[DFT (PBEsol)] Ag4TeO5 (#87): V/N = 13.4 Å³ per atom
[r2SCAN meta-GGA] cubic Mg3P2: electron effective mass = 0.34 m₀
[r2SCAN meta-GGA] MnCo4Al3 (#47): single-crystal elastic constant C11 = 246 GPa, single-crystal elastic constant C12 = 115 GPa, single-crystal elastic constant C13 = 122 GPa, single-crystal elastic constant C22 = 349 GPa, single-crystal elastic constant C23 = 59.8 GPa, single-crystal elastic constant C33 = 360 GPa
[HSE06+SOC] Si2BP (I-42d), holes: 300 K Seebeck coefficient when doped to 1e+18 carriers per cubic centimeter = 485 μV K⁻¹, 300 K Seebeck coefficient when doped to 1e+19 carriers per cubic centimeter = 291 μV K⁻¹, 300 K Seebeck coefficient when doped to 1e+20 carriers per cubic centimeter = 129 μV K⁻¹, 300 K Seebeck coefficient when doped to 1e+21 carriers per cubic centimeter = 43 μV K⁻¹
[r2SCAN meta-GGA] Ni2Pd6Cu3 (P-1): mean Bader atomic volume of nickel = 11.2 Å^3, mean Bader atomic volume of palladium = 15.2 Å^3, mean Bader atomic volume of copper = 11.3 Å^3
[r2SCAN meta-GGA] BaOsO3 (#221): net magnetic moment μ = 0.00 μ_B/atom
[r2SCAN+U] BiCrO3 (R3m): electron effective mass = 0.39 m₀
[HSE06+D3] CsCl-type HoRh (remark: 4f moments left out): net magnetic moment μ = 0.00 μ_B/atom
[r2SCAN meta-GGA] HfVGa (#139): net magnetic moment μ = 0.00 μ_B/atom
[r2SCAN+rVV10] CsNaPtSb2 (Cmcm): mean Bader atomic volume of cesium = 36.9 Å^3, mean Bader atomic volume of sodium = 10.9 Å^3, mean Bader atomic volume of platinum = 27.7 Å^3, mean Bader atomic volume of antimony = 40.4 Å^3
[r2SCAN meta-GGA] AlAs(110) with a GdSi overlayer: interface energy = -0.62 J m-2
[HSE06 hybrid DFT] SrIn2S4 (#70), point defect In_S, Wyckoff site 32h, x = 0.02, y = -0.0, z = 0.66 (remark: further charges may be stable): E(+/3+) - E_VBM = 1.25 eV, E_CBM - E(+/3+) = 1.97 eV, E(0/+) - E_VBM = 2.46 eV, E_CBM - E(0/+) = 0.76 eV, E(−/0) - E_VBM = 2.56 eV, E_CBM - E(−/0) = 0.66 eV
[r2SCAN+rVV10 with HSE06 band edges] single-layer WSSe (S side down) supported on CoSi2(111) (remark: this method failed a lab check: a barrier's change between two contacts, against spectra): Ec − EF at the interface = 1.07 eV, EF − Ev at the interface = 0.860 eV
[r2SCAN+rVV10] Cs2PtI4 (#139): electric field gradient Vzz at Cs = -3.12 ×10²¹ V/m², ηQ(Cs) = 0.00, magnitude of CQ(Cs) = 0.259 MHz, frequency of the uppermost Cs NQR line = 0.056 MHz, electric field gradient Vzz at I = 58.8 ×10²¹ V/m², ηQ(I) = 0.21
[r2SCAN meta-GGA] LaErS3 (P21/m): me* (DOS) = 0.49 m₀, conduction-band effective DOS at 300 K = 8.6e+18 cm^-3, E_CB2 − E_CB1 = 0.16 eV, mh* = 0.79 m₀, mh* (DOS) = 0.79 m₀, Nv at 300 K = 1.8e+19 cm^-3
[r2SCANh] Co2PdSiO4 (#42), +3% (001) biaxial strain: maximum spin magnetic moment on a single atom = 2.625 μB
[r2SCAN meta-GGA] NaAlP (#12): electron effective mass along [100] = 0.25 m₀, electron mass parallel to the b-axis = 0.37 m₀, effective electron mass along c* = 6.4 m₀
[r2SCAN+rVV10] α-Hg (#166): ΔEf = 0.00 eV atom⁻¹
[r2SCAN meta-GGA] TiMn (#221): V/N = 13.9 Å³ per atom
[r2SCAN meta-GGA] Ca2Au2Al3 (#12): unscreened Drude plasma frequency ħω_p = 4.70 eV, smallest principal value of unscreened ħω_p = 3.90 eV, energy of the lowest plasmon mode = 12.94 eV, plasmonic quality factor −ε1/ε2 at 633 nm = 0.39, opaque-surface solar absorptance α_sol = 38 %, VLT (10 nm film) = 26 %
[r2SCAN meta-GGA] AgZn2Ga8 (#2): Ag 4d PDOS at EF (states/eV/Ag atom) = 0.060, Zn 3d PDOS at EF (states/eV/Zn atom) = 0.013, Ga 4s PDOS at EF (states/eV/Ga atom) = 0.088, Ga 4p PDOS at EF (states/eV/Ga atom) = 0.29
[Boltzmann equation in PET-MAD, on a structure that the potential relaxed and DFT didn't] AuScS2 (R-3m), temperature: 300, grain: 20: off-diagonal share of the lattice thermal conductivity at 300 K in an MLIP-based BTE calculation = 1.06 %, MLIP-BTE ratio of four-phonon to total scattering for heat-conducting modes at T = 300 K = 14.1 %, mean free path above which phonons carry half of the heat at 300 K (Boltzmann transport, machine-learned potential) = 35.3 nm, phonon thermal conductivity along a at 300 K from the BTE with MLIP force constants = 7.90 W m⁻¹ K⁻¹, lattice contribution to the thermal conductivity along b at 300 K (Boltzmann transport, ML interatomic potential) = 7.90 W m⁻¹ K⁻¹, c-axis phonon thermal conductivity κph at T = 300 K (Boltzmann transport equation, MLFF) = 10.06 W m⁻¹ K⁻¹
[r2SCAN shifted to the HSE06 gap+SOC] CsAu3Se2 (#164): n(E ⊥ c) at 589 nm = 2.95, index of refraction for c-polarized light (589 nm) = 2.68
[r2SCAN meta-GGA] ZrSiSe (P4/nmm): small-sphere absorption in water over the 400–700 nm range = 11 μm²/μm³, small-sphere absorption in water over the 700–1350 nm range = 7.3 μm²/μm³
[DFT-LDA] AlB2-type VB2, sheared by +1.5% between the [0001] and [1-100] axes: lowest zone-center optical phonon frequency (negative if imaginary) = 483.8 cm-1
[r2SCAN+rVV10 with HSE06 band edges] HfSe2(0001) grown on Ta3N5(001): valence band offset of HfSe2 with respect to Ta3N5 = -0.660 eV, conduction band offset of HfSe2 with respect to Ta3N5 = -1.90 eV
[r2SCAN meta-GGA] alpha-B (#166), +1.2% (0001) biaxial strain: εs = 9.2 [observed: unstrained B (phase not stated): static permittivity 13 (at 0.5 MHz)]
[OFR2] ZrTi2Ru3 (#123): D(E) averaged from about 0.2 eV below to about 0.2 eV above EF = 0.251 states/eV per atom
[r2SCAN with HSE06 band edges] TiSnO4 (#8), point defect N_O, site 2a: 0.79 0 0.45: FWHM at 300 K of the luminescence from electron capture by a centre of charge 0 = 0.69 eV
[r2SCAN+SOC] CaB6 (#221), holes in the valence band (remark: The undoped crystal's own electrons and holes change the coefficient by 10 μV/K or more up to 10²⁰ per cm³ at 300 K, up to 10²⁰ at 600 K and up to 10²⁰ at 900 K, and the second set's often at heavier doping and lower temperature too. Those values hang on the overlap, and on giving electrons and holes the same relaxation time. r2SCAN can close a real gap. HSE06 gives these bands a gap of 0.37 eV): peak τ-scaled power factor σS²/τ at 600 K under the constraint abs(S) ≥ 100 μV K⁻¹ = 34 ×10¹⁰ W/(m K² s), peak τ-scaled power factor σS²/τ at 900 K under the constraint abs(S) ≥ 100 μV K⁻¹ = 64 ×10¹⁰ W/(m K² s)
[r2SCAN meta-GGA] Fe3Pt5Si (#123), elements: metals: minimum site-exchange energy of two unlike atoms = 0.85 eV
[Boltzmann equation in r2SCAN] alpha-Ga2O3 (R-3c): wave-like tunneling fraction of the lattice thermal conductivity at 300 K from the Boltzmann transport equation with r2SCAN = 4.00 %, r2SCAN anisotropy ratio (max/min) of the lattice thermal conductivity κL at 300 K = 1.2, smallest principal value of the lattice thermal conductivity tensor at 300 K calculated with the r²SCAN functional = 14.2 W m⁻¹ K⁻¹, mode-averaged phonon linewidth normalized by frequency at 300 K with the r2SCAN meta-GGA = 2.0 %, average lattice thermal conductivity at 300 K from the Boltzmann transport equation with r2SCAN = 15.12 W m⁻¹ K⁻¹ [observed: Ga2O3 (β, C2/m): thermal conductivity 21 W/(m K)]